Sn3Si7 (space group I-4m2)
functional: HSE06
conventional cell volume (20 atoms): 479.0 Å³
volume per atom: 23.95 Å³

AgZn2InPo4 (space group I-42m)
functional: r²SCAN
conventional cell volume: 551.4 Å³
number of formula units Z: 2

MnPbO4 (space group Cmmm)
functional: PBE+U
conventional cell volume: 146.5 Å³
number of formula units Z: 2

Ba3MgTa2S9 (space group P-3m1)
functional: PBEsol
conventional cell volume (15 atoms): 344.3 Å³

GaTi2SiN5 (space group P21/m)
functional: r²SCAN
conventional cell volume (Z = 2): 189.4 Å³
volume per atom: 10.52 Å³

ErNiAl2 (space group Cmcm)
functional: r²SCAN
conventional cell volume: 275.4 Å³
number of atoms in the cell: 16

MgTa3C (space group Pm-3m)
functional: TM
conventional cell volume: 79.73 Å³
number of formula units Z: 1

VW2NbC4 (space group Cmmm)
functional: HSE06
conventional cell volume: 160.7 Å³
number of formula units Z: 2
volume per atom: 10.05 Å³

Hg3SeTe2 (space group C222)
functional: Stillinger-Weber (force field)
conventional cell volume (12 atoms): 355.6 Å³

Sr4GeS5 (space group I4/mmm)
functional: PET-OMAD-S (machine-learned potential)
conventional cell volume: 506.1 Å³
number of atoms in the cell: 20

Ru2CoPtAl4 (space group P4/mmm)
functional: r²SCAN
conventional cell volume: 104.3 Å³
number of atoms in the cell: 8

W3Au (space group Pm-3n)
functional: r²SCAN+SOC
conventional cell volume (Z = 2): 128.1 Å³

ScMnC2 (space group R-3m)
functional: PBEsol
conventional cell volume (hexagonal axes, 12 atoms): 118.3 Å³

RbCu2Br2Cl (space group Cmcm)
functional: r²SCAN+rVV10
conventional cell volume (24 atoms): 625.7 Å³

Y6AuSe5 (space group C2/m)
functional: PET-MAD-S 1.6 (machine-learned potential)
conventional cell volume: 597.3 Å³
number of formula units Z: 2

MnSi (space group Pm-3m)
functional: r²SCAN
conventional cell volume (Z = 1): 21.16 Å³
volume per atom: 10.58 Å³

Hg2Be3S3Te2 (space group R3m)
functional: PBEsol
conventional cell volume (hexagonal axes): 639.0 Å³
number of atoms in the cell: 30

wurtzite ZnSe (space group P63mc)
functional: LDA
conventional cell volume: 86.84 Å³
number of formula units Z: 2
volume per atom: 21.71 Å³

MgPb5 (space group R-3c)
functional: r²SCAN
conventional cell volume (hexagonal axes, 36 atoms): 1068 Å³

K2SnTaO6 (space group Fm-3m)
functional: r²SCAN
conventional cell volume: 527.1 Å³
number of formula units Z: 4

UReB2 (space group Pnma)
functional: r²SCAN
conventional cell volume: 200.8 Å³
number of formula units Z: 4

LiCN (space group Pnma)
functional: PET-MAD-S 1.6 (machine-learned potential)
remark: doubtful: it relaxed to a cell whose proportions differ from the given one's by over 8%
conventional cell volume: 210.2 Å³
number of atoms in the cell: 12
volume per atom: 17.52 Å³

Au3Sn4 (space group C2/m)
functional: PBEsol
conventional cell volume: 329.2 Å³
number of atoms in the cell: 14

Ti4PbC3 (space group P63/mmc)
functional: r²SCAN
conventional cell volume: 204.5 Å³
number of atoms in the cell: 16